Simulation summary

With HSE06, we obtain for La3NOS2 (space group C2/m) a unit-cell volume (Z = 4) of 643.2 Å³.